With PET-OMat-S (machine-learned potential), we obtain for Dy2Pt5Si2 [P4/mmm] a unit cell volume of 156.5 Å³, a number of atoms in the cell of 9 and a volume per atom of 17.39 Å³. With PET-OMat-S (machine-learned potential), we obtain for LaPdIn2Si [I4mm] a unit cell volume of 227.8 Å³ and a number of atoms in the cell of 10. With r2SCAN+rVV10, we obtain for LiReMn2H6 [R-3] a unit cell volume (hexagonal axes, 30 atoms) of 235.5 Å³. With DFT-r2SCAN, we obtain for full-Heusler Co2MnAl a unit cell volume (16 atoms) of 181.4 Å³.